Simulation summary

## monoclinic HfNiGe (hafnium nickel germanide) [No. 11]
DFT-PBEsol results
relative energy E_rel (reference: Pnma structure): 4.08 meV atom⁻¹